Calculated properties

Formula & Symmetry & Case & Method & Volume per atom [Å3/atom] \\
\hline
TiRhCu2 & I4/mmm & -1.5% uniaxial strain along [100] & r2SCAN & 13 \\
Ba2TiNbO6 & Fm-3m & - & r2SCAN & 13 \\